{"formula": "MoGe2", "sg": "Pnma", "case": "holes", "xc": "r²SCAN + spin-orbit coupling", "remark": "The undoped crystal's own electrons and holes change the coefficient by 10 μV/K or more up to 10²¹ per cm³ at 300 K, up to 10²¹ at 600 K and up to 10²¹ at 900 K, and the second set's often at heavier doping and lower temperature too. Those values, of which some even have their sign reversed, hang on the overlap, and on giving electrons and holes the same relaxation time", "Seebeck coefficient at 600 K and a carrier concentration of 1e+18 cm⁻³ [uV/K]": 1, "Seebeck coefficient at 600 K and a carrier concentration of 1e+20 cm⁻³ [uV/K]": 6, "Seebeck coefficient at 600 K and a carrier concentration of 1e+21 cm⁻³ [uV/K]": 33}